First-principles data

Q: What does r2SCAN+rVV10 give for the 57Fe Mössbauer spectrum of C36H28Fe3N10S2 [P-1]?
A: The average isomer shift relative to α-Fe is 0.38 mm/s.